1. Sn4IrRhMg2 (#38): r2SCAN meta-GGA electric field gradient Vzz at Rh -2.01 ×10²¹ V/m², EFG asymmetry parameter η at the Rh site 0.87
2. In6I5Br (#12): r²SCAN+rVV10 electric field gradient Vzz at Br -4.94 ×10²¹ V/m², EFG asymmetry parameter η at the Br site 0.33, Br NQCC (absolute value) 36.9 MHz, highest ν_NQR(Br) 18.8 MHz
3. Mg2OsH4 (Cmcm): r2SCAN meta-GGA electric field gradient Vzz at Mg 2.97 ×10²¹ V/m², EFG asymmetry parameter η at the Mg site 0.82, Mg NQCC (absolute value) 14.3 MHz, highest ν_NQR(Mg) 3.90 MHz
4. Sr3Co2O7 (I4/mmm): r²SCAN+U electric field gradient Vzz at Co 14.5 ×10²¹ V/m², EFG asymmetry parameter η at the Co site 0.00, Co NQCC (absolute value) 147 MHz, highest ν_NQR(Co) 31.5 MHz
5. MnMg2CaH8 (#164): r2SCAN meta-GGA electric field gradient Vzz at Ca -1.42 ×10²¹ V/m², EFG asymmetry parameter η at the Ca site 0.00, Ca NQCC (absolute value) 1.40 MHz, highest ν_NQR(Ca) 0.300 MHz, electric field gradient Vzz at Mg -0.68 ×10²¹ V/m², EFG asymmetry parameter η at the Mg site 0.00
6. MnZrHf4Sb2 (#140): r2SCAN meta-GGA electric field gradient Vzz at Sb 14.6 ×10²¹ V/m², EFG asymmetry parameter η at the Sb site 0.95, Sb NQCC (absolute value) 191 MHz, highest ν_NQR(Sb) 51.0 MHz
7. Ru7Ba2O18 (#2): r2SCAN meta-GGA electric field gradient Vzz at Ba 4.78 ×10²¹ V/m², EFG asymmetry parameter η at the Ba site 0.98, Ba NQCC (absolute value) 27.3 MHz, highest ν_NQR(Ba) 15.7 MHz
8. Sc3FeRu2 (P4/mmm): r2SCAN meta-GGA electric field gradient Vzz at Fe 6.27 ×10²¹ V/m², EFG asymmetry parameter η at the Fe site 0.00, electric field gradient Vzz at Ru -1.37 ×10²¹ V/m², EFG asymmetry parameter η at the Ru site 0.00, Ru NQCC (absolute value) 15.2 MHz, highest ν_NQR(Ru) 4.57 MHz
9. Zr3Se2 (I4/mmm): r²SCAN+rVV10 electric field gradient Vzz at Se 3.48 ×10²¹ V/m², EFG asymmetry parameter η at the Se site 0.00
10. Mo5Zr (#12): r2SCAN meta-GGA electric field gradient Vzz at Zr -1.54 ×10²¹ V/m², EFG asymmetry parameter η at the Zr site 0.10, Zr NQCC (absolute value) 6.57 MHz, highest ν_NQR(Zr) 1.97 MHz
11. AgRb4Cl6 (#128): r²SCAN+rVV10 electric field gradient Vzz at Rb -4.24 ×10²¹ V/m², EFG asymmetry parameter η at the Rb site 0.06, Rb NQCC (absolute value) 13.7 MHz, highest ν_NQR(Rb) 6.85 MHz, electric field gradient Vzz at Ag 6.84 ×10²¹ V/m², EFG asymmetry parameter η at the Ag site 0.00
12. Zr2Ni2Ge (C2/c): r2SCAN meta-GGA electric field gradient Vzz at Zr -2.28 ×10²¹ V/m², EFG asymmetry parameter η at the Zr site 0.72, Zr NQCC (absolute value) 9.71 MHz, highest ν_NQR(Zr) 2.69 MHz, electric field gradient Vzz at Ni -2.57 ×10²¹ V/m², EFG asymmetry parameter η at the Ni site 0.28